At the r2SCAN meta-GGA level, Na2NiPdH6 (Fm-3m) shows an energy above the convex hull of 1 meV per atom, an atomisation energy per atom of 2.75 eV/atom, a Fermi-level density of states of 0.13 per eV per atom, an unrenormalised electronic heat capacity coefficient of 3.2 mJ/(mol K²) and a D$_{calc}$ of 4.31 g/cc.